Simulation summary

- BaGa2Se4 [Cccm], +0.75% biaxial strain in the (010) plane: r2SCAN maximum first-shell Ba–neighbour separation r_max 3.411 Å, strain component in the direction normal to (010) -0.605 %
- monoclinic Ba₆SSe₃Te₂ [No. 12], -1.6% isotropic strain within the (100) plane: HSE06 maximum first-shell Ba–neighbour separation r_max 3.480 Å, strain component in the direction normal to (100) 0.538 %